## trigonal lanthanum lutetium oxide (P3m1)
PBE+D3(BJ) results
unit cell volume (Z = 1): 71.41 Å³
volume per atom: 14.28 Å³